DFT results

formula & space group & functional & energy of the lowest opposite-spin conduction state above the conduction band minimum [eV] & energy separation to the next conduction band at the CBM [eV] & smallest energy separation to the next band among states near the valence band maximum [eV] & m$_h$* along the lightest direction [m₀] & maximum eigenvalue of the hole effective-mass tensor [m₀] & energy separation between the VBM and the opposite-spin valence band edge [eV] \\
\hline
Zn4SeS3 & I-42m & a calculation of effective masses (r2SCAN on HSE06's structure, without spin-orbit coupling) & 0.00 & 1.28 & 0.00 & 0.77 & 0.78 & 0.00 \\